Q: What does revPBE give for monoclinic Ga4SnSe7 in Pc?
A: The unit cell volume is 711.6 Å³ and the number of formula units Z is 2.

Q: What does DFT-r2SCAN give for Mg5Pd2 in P63/mmc?
A: The cell volume (28 atoms) is 526.1 Å³ and the volume per atom is 18.79 Å³.

Task: estimate the r²SCAN+U result for monoclinic Li2AlCrO4 in Pc.
Answer: unit cell volume (Z = 2) 136.2 Å³

Q: What does MACE-MPA-0 (machine-learned potential) give for cubic Ru21B6Sn2 in Fm-3m?
A: The cell volume (Z = 4) is 1474 Å³ and the volume per atom is 12.71 Å³.